r2SCAN run on tetragonal Au2Sr2SSeF2 in P4mm, #99 finished: lowest optical phonon at the zone centre (negative if imaginary) = -104.1 cm⁻¹